DFT results

HSE06 with spin-orbit coupling predicts that Ra2Sb2Te3 (R-3m) has a ΔE_g (smallest vertical gap minus band gap, HSE06 with SOC) of 0.00 eV, a HSE06 band gap reduction due to spin-orbit coupling of -0.53 eV and an E_g (HSE06, no SOC) of 0.00 eV.